When tetragonal AgBO2 (I-42d) is calculated with DFT-r2SCAN (remark: signs depend on the cell's orientation), the Pockels coefficient (r63) is 1.34 pm/V and the Pockels coefficient (r41) is 0.71 pm/V.
When amorphous Ga19Se81 is calculated with r2SCAN+rVV10 (remark: a learned potential made the glass), the harmonic heat capacity (500 K) is 0.317 J/(g K) and the harmonic heat capacity (600 K) is 0.319 J/(g K).
When SrAu6Al (R-3m) is calculated with DFT-r2SCAN, the unscreened plasma energy of free electrons is 4.56 eV, the least unscreened plasma energy over polarisations is 2.25 eV, the plasmonic quality −ε1/ε2 at 633 nm is 0.41, the sunlight absorbed by an opaque piece is 35 %, the daylight through a 10 nm film is 25 % and the width of hyperbolic range is 0.00 eV.
When the CdS–HgCdS (Hg content 62.5%) heterointerface, (110) orientation, at the in-plane lattice constant of InP is calculated with HSE06 + SOC, the electron barrier from the first layer into the second is -0.718 eV, the hole barrier from the first layer into the second is -0.444 eV, the calculated first layer's gap is 2.087 eV and the calculated second layer's gap is 0.924 eV.
When LuCoGa5 (P4/mmm) is calculated with DFT-r2SCAN, the quadrupole coupling size (Co) is 2.07 MHz and the highest NQR line (Co) is 0.443 MHz.
When cubic NbN (Fm-3m) is calculated with DFT-r2SCAN, the interband ε2 (0.5 eV) is 59, the interband ε2 (0.75 eV) is 24, the interband ε2 (1 eV) is 12, the interband ε2 (1.25 eV) is 8.1, the interband ε2 (1.5 eV) is 6.2 and the interband ε2 (2 eV) is 5.5.
When monoclinic NH4FePO4·H2O (Pc) is calculated with r2SCAN+U+rVV10 and HSE06, the elastic constant (C11) is 93.4 GPa, the elastic constant (C12) is 31.8 GPa, the elastic constant (C13) is 41.0 GPa, the elastic constant (C22) is 67.0 GPa, the elastic constant (C23) is 45.8 GPa and the elastic constant (C33) is 114 GPa.
We ran DFT-r2SCAN on Pb_i⁰ in monoclinic Pb2HfTiO6 (Cm) (30-atom supercell, elemental reference states) (remark: doubtful: the cell, or its vacuum, may be too small for this result) and found that its formation energy is 6.85 eV.
We ran r2SCAN+rVV10 on C14H12Br2O2 (C2/c) and found that its calculated least direct gap is 4.06 eV.
We ran PBEsol+DMFT on rhombohedral HfMo2C2 (R-3m) and found that its calculated band gap is 0.00 eV.
We ran DFT-r2SCAN on orthorhombic SrInGa3 (Cmcm) and found that its mean Bader charge (Sr) is 1.36 e, its mean Bader charge (In) is 0.11 e and its mean Bader charge (Ga) is -0.49 e.
When tetragonal Sc2Rh5B2Sb (P4/mbm) is calculated with DFT-r2SCAN, the shear modulus is 98.4 GPa, the Young's modulus is 255 GPa, the Poisson ratio is 0.29, the density is 8.96 g/cm³, the hydrostatic bulk modulus is 205 GPa and the universal anisotropy index is 0.05.
We ran MACE-MPA-0 (machine-learned potential) on rhombohedral Y2Rh3Cu (R-3m) and found that its elastic constant C44 is 32.24 GPa, its Poisson's ratio (Hill average) is 0.355, its longitudinal speed of sound in a polycrystal is 4.559 km/s, its transverse speed of sound in a polycrystal is 2.159 km/s and its elastic Debye temperature is 276.8 K.
We ran DFT-r2SCAN on orthorhombic Nb3N5 (Pnma) (non-spin-polarized) and found that its formation energy is -0.96 eV per atom.
We ran r2SCAN+rVV10 on rhombohedral AgAuBi6 (R-3) and found that its interband ε2 (3 eV) is 13 and its interband ε2 (5 eV) is 3.8.
When monoclinic FrTl5I6 (C2/m) is calculated with r2SCAN+rVV10, the calculated band gap is 2.77 eV.